Within HISS, tetragonal LaPdGe2Si (space group I4mm) ((100) in-plane biaxial strain of +1%) (remark: doubtful) is found to have an elastic strain energy of 2.264 meV per atom.

Within DFT-PBEsol, rhombohedral Cd3ZnS2Te2 (space group R3m) ((0001) in-plane biaxial strain of -1%) is found to have an elastic strain energy of 1.600 meV per atom and an average in-plane normal stress (+ tensile, − compressive) of -0.928 GPa.

Within SOGGA, Pb7SnTe8 (space group Fm-3m) is found to have a theoretical smallest direct gap of 0.198 eV.

triclinic Li7Co5O12 (space group P-1) was studied in r2SCAN+U, where its ΔE to next VB (same spin) equals 0.12 eV.

Within DFT-r2SCAN, hexagonal Ce3MnAlS7 (space group P6_3) is found to have a theoretical minimum vertical gap between the valence and conduction bands of 0.95 eV.

Within DFT-PBEsol, trigonal TiCrMo2C2N2 (space group P-3m1) is found to have an atomic volume of 9.5 Å³/atom.

monoclinic Cd2TiSn2O8 (space group C2/m) was studied in DFT-r2SCAN, where its bulk modulus K equals 110 GPa.

half-Heusler ScPtSb (space group F-43m) was studied in DFT-r2SCAN (remark: signs depend on the cell's orientation), where its d14 (SHG) equals -438 pm/V.

rhombohedral NaLiGeTeO6 (space group R3) ((0001) in-plane biaxial strain of -1%) was studied in PET-MAD-S 1.6 (machine-learned potential), where its elastic strain energy equals 2.522 meV per atom and its average in-plane normal stress (+ tensile, − compressive) equals -3.546 GPa.

Within HISS, BaYF5 (space group P4/mmm) (-2.25% biaxial strain in the (001) plane, other dimensions held) is found to have a theoretical smallest direct gap of 9.891 eV.

monoclinic Ru2I3Br3 (space group Pm) was studied in r2SCAN+rVV10, where its Ru 4d electron count per atom (filled states) equals 7.0, its ruthenium 4d band centre (filled states only, Fermi level at zero) equals -2.38 eV, its I 5p electron count per atom (filled states) equals 5.0, its iodine 5p band centre (filled states only, Fermi level at zero) equals -2.66 eV, its Br 4p electron count per atom (filled states) equals 5.2 and its bromine 4p band centre (filled states only, Fermi level at zero) equals -3.41 eV.

orthorhombic La3Pd2Zn2Si4 (space group Immm) was studied in DFT-r2SCAN, where its avg. Bader charge (La) equals 1.57 e, its avg. Bader charge (Pd) equals -1.11 e, its avg. Bader charge (Zn) equals -0.01 e and its avg. Bader charge (Si) equals -0.62 e.